First-principles data

| formula | symmetry | method | mean linear thermal expansion at 300 K by PBEsol [10⁻⁶/K] | mean linear thermal expansion from 300 to 1000 K by PBEsol [10⁻⁶/K] | mean Grüneisen parameter at 300 K by PBEsol | thermal pressure coefficient at 300 K by PBEsol [MPa/K] |
|---|---|---|---|---|---|---|
| Ac4Rh3 | I-43d | PBEsol, quasi-harmonic to first order | 13.7 | 13.8 | 1.67 | 2.51 |